First-principles data

Calculations on substitutional In on the Bi site (In_{Bi}) in hexagonal Ag1 Bi1 Yb1 (P63mc) (1 in 12) with DFT (PBEsol) yield a substitution energy of 0.20 eV. Calculations on F substituting for O in ilmenite NiTiO3 (R-3) (1 in 24) with DFT (PBEsol) (remark: not the ground state) yield a substitution energy of -0.28 eV. With DFT (PBEsol), we obtain for substitutional Pb on the Al site (Pb_{Al}) (site 3 of 3) in tetragonal Ag3 Al2 In1 Se6 (I-4) (1 in 4) a substitution energy of 1.96 eV. With DFT (PBEsol), we obtain for V substituting for Pt (next to 3 Pt and 3 Te) in mitrofanovite Pt3Te4 (R-3m) (1 in 12) a substitution energy of 0.58 eV. Calculations on substitutional Zn on the Al site (Zn_{Al}) (9-fold site) in monoclinic Al3 Cu2 La3 (P21/m) (1 in 12) with SOGGA (remark: doubtful: it includes the strain energy of another functional's geometry) yield a substitution energy of 0.20 eV. With DFT (PBEsol), we obtain for substitutional Ni on the Pt site (Ni_{Pt}) (next to 3 Mg and 6 Sn) in hexagonal Mg1 Pt1 Sn1 (P-62m) (1 in 9) a substitution energy of 0.75 eV. With PET-OMat-S (machine-learned potential), we obtain for substitutional Sb on the Sn site (Sb_{Sn}) (site 1 of 2) in monoclinic ordered Ge1.5SnSi0.5N4 (Pm) (1 in 4) a substitution energy of 1.44 eV. With DFT (PBEsol), we obtain for W substituting for V (site 1 of 2) in CaZrV2O8 (I-4m2) (1 in 6) a substitution energy of 2.20 eV. Calculations on Sn substituting for Sb (site 5 of 7) in In2Ga5Sb7 (P1) (1 in 14) with r²SCAN+SOC yield a substitution energy of 0.66 eV. Calculations on substitutional Al on the Zn site (Al_{Zn}) (site 1 of 2) in tetragonal ordered ZnSn0.5Ge0.5N2 (I-4) (1 in 8) with HSE06 hybrid DFT (remark: doubtful: it includes the strain energy of another functional's geometry) yield a substitution energy of -1.24 eV. With HSE06 hybrid DFT, we obtain for substitutional Cd on the Sn site (Cd_{Sn}) (6-fold site) in rhombohedral Ir2 Pd1 Sn4 (R-3m) (1 in 16) a substitution energy of 0.87 eV. Calculations on substitutional Ni on the Cu site (Ni_{Cu}) in tetragonal Cu1 Sr2 (I4/mcm) (1 in 8) with HSE06 hybrid DFT yield a substitution energy of 0.37 eV. With r²SCAN+rVV10, we obtain for substitutional Fe on the Mn site (Fe_{Mn}) in hexagonal Ir1 Mn2 N1 (P-6m2) (1 in 18) (remark: doubtful: it includes the strain energy of another functional's geometry) a substitution energy of 0.74 eV. Calculations on substitutional Mg on the Ge site (Mg_{Ge}) in tetragonal Ge1 Hf2 (I4/mcm) (1 in 8) with DFT (PBEsol) yield a substitution energy of 3.25 eV. With r2SCAN meta-GGA, we obtain for substitutional P on the Al site (P_{Al}) in tetragonal Al2 Cu1 O4 (I41/amd) (1 in 8) (remark: doubtful: it includes the strain energy of another functional's geometry) a substitution energy of 2.42 eV. With r2SCAN meta-GGA, we obtain for Br substituting for Te (4-fold site) in K2Te5 (C2/m) (1 in 20) (remark: doubtful) a substitution energy of 0.19 eV.